Ge3Cl5F (Cm, No. 8)
functional: r²SCAN+rVV10
mean Bader basin volume (Ge): 19.9 Å³
mean Bader basin volume (Cl): 30.9 Å³
mean Bader basin volume (F): 16.3 Å³

Ni4IrSn (C2/m)
functional: r2SCAN
mean Bader basin volume (Ni): 11.0 Å³
mean Bader basin volume (Ir): 17.1 Å³
mean Bader basin volume (Sn): 14.2 Å³

Cr2Mn3C2 (C2/c, No. 15)
functional: r2SCAN
mean Bader basin volume (Cr): 10.5 Å³
mean Bader basin volume (Mn): 10.2 Å³
mean Bader basin volume (C): 10.0 Å³

C15H20O4 (P21, No. 4)
functional: r²SCAN+rVV10
mean Bader basin volume (C): 7.9 Å³
mean Bader basin volume (H): 6.3 Å³
mean Bader basin volume (O): 17.2 Å³

(NH4)2TiF6 (P-3m1, No. 164)
functional: r²SCAN+rVV10
mean Bader basin volume (N): 13.8 Å³
mean Bader basin volume (H): 2.3 Å³
mean Bader basin volume (Ti): 6.4 Å³
mean Bader basin volume (F): 14.2 Å³

TlPbInF6 (Imma)
functional: r2SCAN
mean Bader basin volume (Tl): 33.5 Å³
mean Bader basin volume (Pb): 21.3 Å³
mean Bader basin volume (In): 11.3 Å³
mean Bader basin volume (F): 16.4 Å³

NpPu4O10 (I4/m, No. 87)
functional: r²SCAN+U
mean Bader basin volume (Np): 15.5 Å³
mean Bader basin volume (Pu): 15.3 Å³
mean Bader basin volume (O): 12.2 Å³

Ba2Ca7 (P-62m, No. 189)
functional: r2SCAN
mean Bader basin volume (Ba): 48.2 Å³
mean Bader basin volume (Ca): 46.6 Å³

YPd4 (Imma, No. 74)
functional: r2SCAN
mean Bader basin volume (Y): 13.4 Å³
mean Bader basin volume (Pd): 17.9 Å³

Sc2Co3Pd (P63/mmc, No. 194)
functional: r2SCAN
mean Bader basin volume (Sc): 11.0 Å³
mean Bader basin volume (Co): 15.2 Å³
mean Bader basin volume (Pd): 20.7 Å³

Cu5AgZn2 (Amm2, No. 38)
functional: r2SCAN
mean Bader basin volume (Cu): 12.3 Å³
mean Bader basin volume (Ag): 15.7 Å³
mean Bader basin volume (Zn): 12.0 Å³

Ho2O3 (Ia-3)
functional: r2SCAN
mean Bader basin volume (Ho): 13.5 Å³
mean Bader basin volume (O): 15.3 Å³